Simulation summary

r2SCAN+rVV10 run on rhombohedral Y8GeAs3Te4 (space group R-3m) finished: reflectivity for light of wavelength 450 nm = 32 %, reflectivity for light of wavelength 550 nm = 29 %, reflectivity for light of wavelength 633 nm = 29 %, reflectivity for light of wavelength 650 nm = 29 %
LAK run on tetragonal Zr3Se2 (space group I4/mmm) (remark: doubtful: it includes the strain energy of another functional's geometry) finished: formation energy = -1.11 eV atom⁻¹